Calculated properties

CrFe₂Ir [#139] by r2SCAN meta-GGA => unit cell volume 104.1 Å³, number of atoms in the cell 8
Ta₂NbIr [#225] by r2SCAN meta-GGA => unit cell volume (16 atoms) 267.3 Å³, volume per atom 16.71 Å³
NbSe₂ [#194] by r2SCAN meta-GGA => unit cell volume (12 atoms) 278.0 Å³
Ag3Cu3Sn2 [Pmm2] by PET-OMat-S (machine-learned potential) => unit cell volume 136.6 Å³, number of formula units Z 1
ordered Ta₀.₅Nb₀.₅Si₀.₅Ge₀.₅ [#25] by HSE06 hybrid DFT => unit cell volume 65.06 Å³, number of atoms in the cell 4, volume per atom 16.27 Å³
ZrPtPdIn [#216] by DFT-LDA => unit cell volume (16 atoms) 273.0 Å³
Fe2As2TeSe [P-1] by DFT (PBEsol) => unit cell volume 198.3 Å³, number of formula units Z 2
SrCd₄ [#139] by r2SCAN meta-GGA => unit cell volume 256.0 Å³, number of formula units Z 2, volume per atom 25.60 Å³
half-Heusler DyNiSb by r²SCAN+rVV10 => unit cell volume 247.9 Å³, number of atoms in the cell 12
Sr₂MgP₂ [#36] by r²SCAN+rVV10 => unit cell volume 533.0 Å³, number of formula units Z 4
V₃CrPt₄ [#139] by DFT (PBEsol) (remark: doubtful) => unit cell volume 218.7 Å³, number of formula units Z 2, volume per atom 13.67 Å³
GeSi3C4 [Pmm2] by rev-vdW-DF2 => unit cell volume 113.1 Å³, number of formula units Z 1, volume per atom 14.13 Å³
LiSrAs [Pnma] by r2SCAN meta-GGA => unit cell volume 278.4 Å³, number of atoms in the cell 12
Pb₃Nb₂SnO₉ [#99] by DFT (PBEsol) => unit cell volume (Z = 1) 215.8 Å³
V₂ZrCrN₄ [#47] by PET-OMat-S (machine-learned potential) => unit cell volume (Z = 1) 78.10 Å³
TaSbAs [#12] by r2SCAN meta-GGA => unit cell volume (Z = 4) 247.8 Å³, volume per atom 20.65 Å³
Ti₄CN₃ [#65] by vdW-DF3-opt2 => unit cell volume 153.3 Å³, number of atoms in the cell 16
NiMnO₂(OH)₂ [#4] by r²SCAN+U => unit cell volume 123.2 Å³, number of atoms in the cell 16
K4Ti2Ta2O11 [R-3m] by r²SCAN+U => unit cell volume (hexagonal axes) 824.2 Å³, number of atoms in the cell 57
SrHg₂Sn₂ [#11] by DFT (PBEsol) => unit cell volume 277.5 Å³, number of formula units Z 2
WC-type RuB by DFT (PBEsol) => unit cell volume 19.85 Å³, number of atoms in the cell 2
Tb₄YN₃ [#194] by r2SCAN meta-GGA => unit cell volume (Z = 2) 312.3 Å³, volume per atom 19.52 Å³
CoAuSi₂ [#31] by PET-OMat-S (machine-learned potential) => unit cell volume 114.8 Å³, number of formula units Z 2, volume per atom 14.35 Å³
La₂TaSbO₈ [#8] by r2SCAN meta-GGA => unit cell volume 327.5 Å³, number of atoms in the cell 24
Sn₃Ge₈C [#156] by r2SCAN meta-GGA => unit cell volume 287.8 Å³, number of formula units Z 1, volume per atom 23.98 Å³
Nb₂CoIrNi₈ [#115] by PET-OMat-S (machine-learned potential) => unit cell volume 146.0 Å³, number of formula units Z 1
K2NaCuF6 [Fm-3m] by HSE06 hybrid DFT => unit cell volume (Z = 4) 564.6 Å³, volume per atom 14.11 Å³
BaPtCuGe₂ [#119] by DFT (PBEsol) => unit cell volume (10 atoms) 206.2 Å³
Li4GeO4 [P-43m] by r²SCANh => unit cell volume (9 atoms) 80.64 Å³
CrPdAs [#189] by DFT (PBEsol) => unit cell volume 132.5 Å³, number of atoms in the cell 9
O [#136] by HSE06+D3 (remark: doubtful: two programs disagree under rVV10) => unit cell volume 76.43 Å³, number of atoms in the cell 4, volume per atom 19.11 Å³
rosiaite (PbSb₂O₆) by revTPSS => unit cell volume 133.0 Å³, number of atoms in the cell 9